Q: What does r2SCAN+U give for MnHfO3 (manganese hafnium oxide) [R-3c, rhombohedral]?
A: The total magnetic moment per formula unit is 0.00 μ_B.

Q: What does HSEsol give for La2FeO4 (lanthanum iron oxide) [Fmmm, orthorhombic] (remark: not the ground state)?
A: The total magnetic moment per formula unit is 0.00 μ_B.

Q: What does r²SCAN give for Co2PdFe intermetallic [P21/m, monoclinic] (remark: another spin order may be lower)?
A: The total magnetic moment per formula unit is 6.89 μ_B.

Task: estimate the r²SCAN result for Ca4HfAs4 [Cc].
Answer: total magnetic moment per formula unit 0.00 μ_B

Task: estimate the r²SCAN result for BeP2 (beryllium phosphide) [I41/amd, tetragonal].
Answer: total magnetic moment per formula unit 0.00 μ_B

Task: estimate the SCAN result for Ni4N (nickel nitride) [Pm-3m, cubic].
Answer: total magnetic moment per formula unit 1.95 μ_B

Task: estimate the r2SCAN+U result for Na2CoGeO4 [Pc, monoclinic] (remark: the magnetic order is undecided).
Answer: total magnetic moment per formula unit 3.00 μ_B

Task: estimate the r²SCAN result for Fe6PdPt5 intermetallic [Immm, orthorhombic].
Answer: total magnetic moment per formula unit 21.34 μ_B

Task: estimate the r²SCAN result for Cd2SnBi3 intermetallic [C2/m, monoclinic].
Answer: total magnetic moment per formula unit 0.00 μ_B

Q: What does r2SCAN+U give for CaTi2O4-type MgCr2O4?
A: The total magnetic moment per formula unit is 0.00 μ_B.

Task: estimate the r²SCAN result for EuHfS3 (europium hafnium sulfide) [Pnma, orthorhombic].
Answer: total magnetic moment per formula unit 0.00 μ_B

Q: What does r2SCAN+U give for BaCaCoF6 (barium calcium cobalt fluoride) [P-31c, trigonal]?
A: The total magnetic moment per formula unit is 3.00 μ_B.

Q: What does PBEsol give for MgMn2Rh3 intermetallic [P4/mmm, tetragonal] (remark: other calculations of this phase find no net moment)?
A: The total magnetic moment per formula unit is 7.50 μ_B.

Task: estimate the HSE06 result for Gd2YZn6Al6 intermetallic [Fmmm, orthorhombic] (remark: another spin order may be lower).
Answer: total magnetic moment per formula unit 14.25 μ_B

Q: What does r²SCAN give for K3MnCl5 (potassium manganese chloride) [I4/mcm, tetragonal] (remark: other calculations of this phase find no net moment)?
A: The total magnetic moment per formula unit is 5.00 μ_B.

Q: What does r2SCAN+rVV10 give for CdC2O4 [P21/c, monoclinic]?
A: The total magnetic moment per formula unit is 0.00 μ_B.